Computed values

We ran r²SCAN on intermetallic YMgAl (P-62m, No. 189) and found that its highest phonon frequency is 330 cm-1, its mean phonon frequency is 190 cm-1, its Debye temperature of the mean phonon frequency is 365 K, its widest phonon gap is 0 cm-1, its zero point energy is 35.4 meV/atom and its isochoric specific heat at 298 K is 0.494 J/(g K). When Ba<sub>2</sub>PbO<sub>3</sub> (barium lead oxide) (P-1, No. 2) is calculated with r²SCAN, the highest phonon frequency is 574 cm-1, the highest longitudinal phonon frequency at gamma is 574 cm-1, the mean phonon frequency is 199 cm-1, the Debye temperature of the mean phonon frequency is 382 K, the widest phonon gap is 41 cm-1 and the zero point energy is 37.0 meV/atom. We ran r²SCAN on cubic Li<sub>2</sub>S and found that its highest phonon frequency is 512 cm-1, its highest longitudinal phonon frequency at gamma is 469 cm-1, its mean phonon frequency is 301 cm-1, its Debye temperature of the mean phonon frequency is 577 K, its widest phonon gap is 6 cm-1 and its zero point energy is 55.9 meV/atom. We ran r²SCAN on N<sub>14</sub>P<sub>8</sub>Sr (Cmcm, No. 63) and found that its highest phonon frequency is 1580 cm-1, its highest longitudinal phonon frequency at gamma is 1580 cm-1, its mean phonon frequency is 620 cm-1, its Debye temperature of the mean phonon frequency is 1190 K, its widest phonon gap is 10 cm-1 and its zero point energy is 115.3 meV/atom. We ran r²SCAN on Sr2InAlO5 (Cmc21) and found that its highest phonon frequency is 812 cm-1, its highest longitudinal phonon frequency at gamma is 812 cm-1, its mean phonon frequency is 326 cm-1, its Debye temperature of the mean phonon frequency is 626 K, its widest phonon gap is 16 cm-1 and its zero point energy is 60.7 meV/atom. When Al2CS (P-4m2) is calculated with r²SCAN, the highest phonon frequency is 809 cm-1, the highest longitudinal phonon frequency at gamma is 809 cm-1, the mean phonon frequency is 400 cm-1, the Debye temperature of the mean phonon frequency is 767 K, the widest phonon gap is 81 cm-1 and the zero point energy is 74.4 meV/atom. We ran r²SCAN+U on C<sub>2</sub>MgMnO<sub>6</sub> (R-3, No. 148) and found that its highest phonon frequency is 1576 cm-1, its highest longitudinal phonon frequency at gamma is 1576 cm-1, its mean phonon frequency is 575 cm-1, its Debye temperature of the mean phonon frequency is 1104 K, its widest phonon gap is 322 cm-1 and its zero point energy is 107.0 meV/atom. When Ca<sub>4</sub>PtO<sub>6</sub> (calcium platinum oxide) (R-3c, No. 167) is calculated with r²SCAN, the highest phonon frequency is 647 cm-1, the highest longitudinal phonon frequency at gamma is 647 cm-1, the mean phonon frequency is 316 cm-1, the Debye temperature of the mean phonon frequency is 605 K, the widest phonon gap is 34 cm-1 and the zero point energy is 58.7 meV/atom. When BCCl<sub>2</sub>NSr<sub>3</sub> (Pnma, No. 62) is calculated with r²SCAN, the highest phonon frequency is 1593 cm-1, the highest longitudinal phonon frequency at gamma is 1593 cm-1, the mean phonon frequency is 296 cm-1, the Debye temperature of the mean phonon frequency is 568 K, the widest phonon gap is 514 cm-1 and the zero point energy is 55.1 meV/atom. When YB4 (P4/mbm) is calculated with r²SCAN, the highest phonon frequency is 1235 cm-1, the mean phonon frequency is 567 cm-1, the Debye temperature of the mean phonon frequency is 1087 K, the widest phonon gap is 121 cm-1, the zero point energy is 105.4 meV/atom and the isochoric specific heat at 298 K is 0.539 J/(g K). When Cs<sub>3</sub>MnBr<sub>5</sub> (cesium manganese bromide) (I4/mcm, No. 140) is calculated with r²SCAN+U+rVV10, the highest phonon frequency is 251 cm-1, the highest longitudinal phonon frequency at gamma is 250 cm-1, the mean phonon frequency is 82 cm-1, the Debye temperature of the mean phonon frequency is 158 K, the widest phonon gap is 69 cm-1 and the zero point energy is 15.3 meV/atom. When K<sub>2</sub>Zn<sub>3</sub>O<sub>4</sub> (potassium zinc oxide) (C2/c, No. 15) is calculated with r²SCAN, the highest phonon frequency is 641 cm-1, the mean phonon frequency is 263 cm-1, the Debye temperature of the mean phonon frequency is 504 K, the widest phonon gap is 0 cm-1, the zero point energy is 48.9 meV/atom and the isochoric specific heat at 298 K is 0.565 J/(g K). We ran r²SCAN on NaCr<sub>5</sub>Se<sub>8</sub> (sodium chromium selenide) (C2/m, No. 12) (remark: has imaginary modes; may be too low, without LO-TO splitting) and found that its highest phonon frequency is 308 cm-1. We ran r²SCAN+rVV10 on ZnIn<sub>2</sub>SnSb<sub>4</sub> (zinc indium tin antimonide) (I-42m, No. 121) (remark: may be too low, without LO-TO splitting) and found that its highest phonon frequency is 195 cm-1. When CaIn<sub>2</sub>Te<sub>4</sub> (calcium indium telluride) (I422, No. 97) is calculated with r²SCAN+rVV10, the highest phonon frequency is 201 cm-1, the mean phonon frequency is 100 cm-1, the Debye temperature of the mean phonon frequency is 191 K, the widest phonon gap is 0 cm-1, the zero point energy is 18.5 meV/atom and the isochoric specific heat at 298 K is 0.219 J/(g K). When CaBi<sub>2</sub>O<sub>4</sub> (calcium bismuth oxide) (C2/m, No. 12) is calculated with r²SCAN+rVV10, the highest phonon frequency is 575 cm-1, the highest longitudinal phonon frequency at gamma is 575 cm-1, the mean phonon frequency is 273 cm-1, the Debye temperature of the mean phonon frequency is 523 K, the widest phonon gap is 0 cm-1 and the zero point energy is 50.7 meV/atom.